First-principles data

[r2SCAN] tetragonal CuInSn [P4_2/mmc] (remark: doubtful): energy relative to the F-43m phase = 0.25 meV/atom
[r2SCAN] monoclinic CaNiZn [C2/m]: per-atom electron population of the occupied Ni(3d) states = 9.1, centroid of the occupied Ni 3d PDOS (EF = 0) = -1.66 eV, per-atom electron population of the occupied Zn(3d) states = 10, centroid of the occupied Zn 3d PDOS (EF = 0) = -7.28 eV
[MGGAC] IrAlCl6 [C2/m]: calculated energy band gap = 3.0 eV
[r2SCAN] monoclinic Sc2NiSi3 [P2_1/m]: shear modulus G = 64 GPa, modulus of elasticity = 164 GPa
[r2SCAN] Fe0.25Al3.75C3 [R-3m], random solid solution: average magnitude of the local Fe spin moment (atomic spheres) = 3.12 μB
[rVV10] orthorhombic HRhSe2 [Pmn2_1], lattice parameters set to HRhS2 values: lowest ω_opt(Γ) (< 0 if imaginary) = 66.90 cm⁻¹
[MS0] LuSe2 [P4/nmm]: calculated energy band gap = 0.0 eV
[r2SCAN with HSE06 band edges] monoclinic Sr2Bi2O2Se3 [C2/m], O vacancy (remark: further charges may be stable): transition level ε(+2/0) measured from the VBM = 0.74 eV, transition level ε(+2/0) measured down from the CBM = 0.95 eV
[PET-OMat-S (machine-learned potential)] rhombohedral InAl2B2As5 [R3m]: lowest ω_opt(Γ) (< 0 if imaginary) = 31.78 cm⁻¹
[r2SCAN+U] monoclinic Rb3UCl7 [Cm]: effective density of states in the valence band at 300 K = 1.1e+21 per cm³, separation of the two highest valence bands in the VBM spin channel = 0.08 eV, absolute VBM↑–VBM↓ separation = 0.41 eV
[r2SCAN] tetragonal BaAu2GaSn [P4/nmm]: zz component of the Ba electric-field-gradient tensor in its principal axis system = 1.88 ×10²¹ V/m², asymmetry parameter η of the Ba EFG tensor = 0.00, magnitude of e²qQ/h at the Ba site = 10.7 MHz, highest NQR transition frequency for Ba = 5.35 MHz, zz component of the Ga electric-field-gradient tensor in its principal axis system = -3.59 ×10²¹ V/m², asymmetry parameter η of the Ga EFG tensor = 0.00
[HSE06] tetragonal Cs2LiAuCl6 [I4/mmm]: calculated energy band gap = 2.3 eV
[r2SCAN] rhombohedral LaPdPt2 [R-3m]: ε″ (interband, 3 eV) = 16, ε″ (interband, 5 eV) = 8.2
[r2SCAN] monoclinic Pt2Cu5 [C2/m]: E_f = -0.1 eV/atom
[r2SCAN] trigonal Ti4CAs2N [P-3m1]: N(EF) = 0.50 per eV per atom
[r2SCAN] W2C [P-31m]: electron–phonon coupling constant λ = 1.11, percentage of the electron-phonon coupling constant λ from the three lowest branches = 30 %, superconducting critical temperature Tc = 13 K, Tc (anisotropic) = 13 K, superconducting transition temperature from the McMillan formula = 14 K, Allen–Dynes Tc = 15 K; vs measured: W2C (cubic): superconducting temperature = 5.2 K
[r2SCAN] hexagonal CaAuSb [P6_3/mmc]: C_abs/V of a small sphere in water (400–700 nm) = 13 μm²/μm³, C_abs/V of a small sphere in water (700–1350 nm) = 2.0 μm²/μm³
[r2SCAN] tetragonal Cu2Ag7 [I4/mmm]: interband ε2 averaged over 800–2500 nm = 6.2
[rev-vdW-DF2] TaNbVN3 [P3m1], +1.5% biaxial strain in the (0001) plane: density of states N(E) averaged over approximately EF ± 0.2 eV = 0.153 states/eV per atom, energy difference ΔE with respect to the unstrained lattice = 10.32 meV/atom, mean in-plane stress σ∥ (positive = tensile) = 10.52 GPa
[PBEsol] rhombohedral W5Mo3 [R32]: elastic modulus C44 = 172.0 GPa, Poisson's ratio νH in the Hill approximation = 0.312, longitudinal wave speed cL in a polycrystal = 5.462 km/s, aggregate shear-wave velocity VS = 2.853 km/s, θD from the mean sound velocity = 378.7 K
[LDA] BaAl2S4 [P4/nbm], neutral Al vacancy (site 1 of 2), 28-atom cell: calculated widest band gap in the vicinity of the Fermi level = 1.593 eV, calculated highest occupied to lowest unoccupied eigenvalue gap = 0.318 eV; vs measured: undoped BaAl2S4 (cubic, Pa-3): band gap = 4.1 eV
[r2SCAN] Ta3Nb4 [I4/mmm]: ε″ (interband, 0.5 eV) = 12, ε″ (interband, 0.75 eV) = 6.2, ε″ (interband, 1 eV) = 6.8, ε″ (interband, 1.25 eV) = 8.8, ε″ (interband, 1.5 eV) = 9.4, ε″ (interband, 2 eV) = 11
[r2SCAN] cubic PdZn7 [Fm-3m]: bulk modulus B0 = 113 GPa
[r2SCAN+U] Sc2VO5 [Pna21]: shear modulus G = 86.8 GPa, modulus of elasticity = 225 GPa, Poisson ratio = 0.30, mass density = 4.16 g cm⁻³, bulk modulus = 181 GPa, universal anisotropic index = 0.20
[r2SCAN] hexagonal CaVB4 [P6/mmm]: 450 nm reflectance = 48 %, 550 nm reflectance = 43 %, 633 nm reflectance = 45 %, 650 nm reflectance = 46 %
[r2SCAN+rVV10] rock-salt GaTe [Fm-3m]: E_f = -0.2 eV/atom; vs measured: GaTe (C2/m): formation enthalpy = -78 kJ/mol (298 K, calorimetry)
[r2SCAN+rVV10] monoclinic LiPbAcTe3 [P2_1/m]: atomic volume = 34 Å3/atom
[r2SCAN] HfIr3 on AlN (10-10): interfacial energy γ = 2.28 J/m2
[r2SCAN+rVV10] Cu2CdSiTe4 (001) covered by ZrCoBi (100): work of separation (WoS) = 1.95 J/m2, smallest cross-interface atomic separation = 2.53 Å, interface dipole (ID) = -0.400 eV
[r2SCAN] trigonal Fe2AgGe [P-3]: maximum atomic magnetic moment μ_max = 2.73 μB, Fermi-level spin polarization magnitude = 1 %
[r2SCAN] tetragonal SrNp2F12 [I4/mcm]: E_f = -3.7 eV/atom
[HISS] trigonal VTe2 [P-3m1]: calculated energy band gap = 0.0 eV